Computed values

Q: What does r²SCAN give for Y2RuRhGa (space group Imm2, No. 44)?
A: The D(E_F) is 0.53 per eV per atom.

Q: What does r²SCAN give for La3AgSi2 (space group Pnma, No. 62)?
A: The D(E_F) is 0.38 per eV per atom.